{"compound": "LaRhSi3", "space_group": "I4mm, no. 107", "method": "SevenNet-0 (machine-learned potential)", "cell volume V [Å³]": 182.2, "number of formula units Z": 2, "volume per atom [Å³]": 18.22}